Simulation summary

DFT-r2SCAN predicts that Zr2CoAl3 (P6_3/mmc) has a total spin moment per formula unit of 2.55 μB.
PBEsol+SOC gives HfMoO4 (Cmmm) a net magnetic moment of 2.00 μB/formula unit.
DFT-r2SCAN gives LuNi2O4 (Fd-3m) a total magnetic moment of 3.00 μB per formula unit.
r2SCAN+rVV10 gives cadmium tin phosphide (P-4m2) a magnetic moment of 0.00 μB/formula unit.